formula & space group & theory & cell volume V (12 atoms) [Å³] \\
\hline
monoclinic Cu₂SnTe₃ & Cm, monoclinic & N12 & 340.7 \\